First-principles data

- triclinic HfZrO4(101) [baddeleyite (-101)] on a tetragonal BaTe2(112) substrate: r2SCAN+rVV10 with HSE06 band edges valence band offset ΔE_v (positive if lower in BaTe2) -3.42 eV, conduction band offset ΔE_c (positive if lower in BaTe2) 0.86 eV
- cubic SrS(100) on a zinc-blende ZnTe(100) substrate: r2SCAN+rVV10 with HSE06 band edges valence band offset ΔE_v (positive if lower in ZnTe) -1.71 eV, conduction band offset ΔE_c (positive if lower in ZnTe) -0.324 eV